First-principles data

r²SCAN run on orthorhombic Cu2Sc2Si3 (space group Cmcm) finished: theoretical density = 4.66 g cm⁻³, decomposition energy (negative if stable) = 2 meV/atom, cohesive energy of the solid = 4.90 eV atom⁻¹, DOS at EF = 0.26 per eV per atom
r2SCAN+rVV10 run on triclinic Hg10GeTcSe4S8 (space group P1) finished: theoretical density = 7.41 g cm⁻³, decomposition energy (negative if stable) = 183 meV/atom, cohesive energy of the solid = 2.36 eV atom⁻¹
r2SCAN+rVV10 run on AgHg2BSe4 (space group I-4) finished: theoretical density = 7.31 g cm⁻³, decomposition energy (negative if stable) = 49 meV/atom, cohesive energy of the solid = 2.88 eV atom⁻¹
r²SCAN run on wadsleyite (Mg2SiO4) finished: theoretical density = 3.47 g cm⁻³, decomposition energy (negative if stable) = 38 meV/atom, cohesive energy of the solid = 5.82 eV atom⁻¹ [expt.: density 3.47 g/cm³ (wadsleyite, up to 3 wt% possible)]
r2SCAN+U run on hexagonal V3Sr5O13 (space group P-6) finished: theoretical density = 4.05 g cm⁻³, decomposition energy (negative if stable) = 6 meV/atom
r²SCAN run on triclinic MgCa3Li6P2N8 (space group P1) finished: theoretical density = 2.76 g cm⁻³, decomposition energy (negative if stable) = -3 meV/atom, cohesive energy of the solid = 4.16 eV atom⁻¹
r²SCAN run on monoclinic WTi4Sc3N8 (space group C2/m) finished: theoretical density = 6.38 g cm⁻³, cohesive energy of the solid = 6.64 eV atom⁻¹, DOS at EF = 0.37 per eV per atom
r2SCAN+rVV10 run on amorphous Zn34In30Zr25Ga11 oxide (remark: a learned potential made the glass) finished: density (d) = 5.911 g cm⁻³, Young's modulus (Y) = 110.038 GPa, average cation coordination number = 5.160, average bond length = 2.077 angstrom, formation energy per atom = -2.293 eV atom⁻¹
r²SCAN run on ErPdGa (space group Pnma) finished: theoretical density = 10.00 g cm⁻³, decomposition energy (negative if stable) = -40 meV/atom, DOS at EF = 0.52 per eV per atom
r2SCAN+U run on orthorhombic MoNbCo2Ba4O12 (space group Cmmm) finished: theoretical density = 6.54 g cm⁻³
r²SCAN run on amorphous Fe78B13Ta9 (remark: a learned potential made the glass) finished: mass per unit volume = 8.74 g cm⁻³
r²SCAN run on barytocalcite BaCaC2O6 finished: theoretical density = 3.70 g cm⁻³, decomposition energy (negative if stable) = -3 meV/atom, cohesive energy of the solid = 6.06 eV atom⁻¹ [expt.: density 3.72 g/cm³ (barytocalcite, X-ray density, X-ray cell)]
r²SCAN run on tetragonal Zn2V3 (space group I4/mmm) finished: theoretical density = 6.87 g cm⁻³
r2SCAN+rVV10 run on trigonal MoZrSe3Te (space group P3m1) finished: theoretical density = 6.354 g cm⁻³, mean nearest-neighbour distance = 2.649 angstrom, unit-cell edge length a = 3.517 angstrom, unit-cell edge length c = 13.46 angstrom, average Zr-site bond length (6 nearest neighbors) = 2.765 angstrom
r2SCAN+U run on orthorhombic Co3B7O13Br (space group F222) finished: theoretical density = 4.07 g cm⁻³
r²SCAN run on tetragonal AgNaK2O2 (space group P-4m2) finished: theoretical density = 3.983 g cm⁻³, mean nearest-neighbour distance = 2.513 angstrom, average distance from Na to its 4 nearest neighbors = 2.423 angstrom, average distance from Ag to its 4 nearest neighbors = 2.423 angstrom
r2SCAN+rVV10 run on tetragonal PCl5 (space group P4/nmm) finished: theoretical density = 2.16 g cm⁻³, decomposition energy (negative if stable) = 31 meV/atom, cohesive energy of the solid = 2.48 eV atom⁻¹ [expt.: PCl5 (P4/n): density 2.12 g/cm³ (298 K)]
r²SCAN run on Ba3Sc2O7 (space group I4/mmm) finished: theoretical density = 5.39 g cm⁻³, decomposition energy (negative if stable) = 81 meV/atom, cohesive energy of the solid = 5.86 eV atom⁻¹, DOS at EF = 0.63 per eV per atom
r²SCAN run on orthorhombic Ti5B6 (space group Cmmm) finished: theoretical density = 4.59 g cm⁻³, decomposition energy (negative if stable) = 3 meV/atom, cohesive energy of the solid = 6.44 eV atom⁻¹, DOS at EF = 0.36 per eV per atom
a learned potential run on a-Ge–As–Te–Se (19 at.% Ge, 14 at.% As, 32.2 at.% Te and 34.8 at.% Se) finished: mass per unit volume = 4.661 g cm⁻³, atomic number density ρ0 = 30.235 atoms/nm³, average coordination = 2.562
r2SCAN+rVV10 run on a-Sb–Te (16 at.% Sb and 84 at.% Te) (remark: a learned potential made the glass) finished: density (d) = 5.833 g cm⁻³, Young's modulus (Y) = 21.449 GPa, mean coordination number ⟨r⟩ = 2.476, average bond length = 2.892 angstrom, formation energy per atom = 0.075 eV atom⁻¹
r2SCAN+D4 run on BiAuTe3 (space group R3m) finished: theoretical density = 9.06 g cm⁻³, decomposition energy (negative if stable) = 106 meV/atom, DOS at EF = 0.65 per eV per atom
r²SCAN run on orthorhombic TlLiI2 (space group Cmcm) finished: theoretical density = 5.184 g cm⁻³, mean nearest-neighbour distance = 2.948 angstrom, unit-cell edge length a = 4.619 angstrom, b-axis length = 15.65 angstrom, unit-cell edge length c = 8.243 angstrom, average I-site bond length (2 nearest neighbors) = 2.757 angstrom
r2SCAN+rVV10 run on amorphous silicon sodium lithium oxide (Na/(Si+Na+Li) = 0.2, Li/(Si+Na+Li) = 0.18) (remark: a learned potential made the glass) finished: density (d) = 2.314 g cm⁻³, Young's modulus (Y) = 56.837 GPa, average cation coordination number = 4.123, average bond length = 1.872 angstrom, formation energy per atom = -2.809 eV atom⁻¹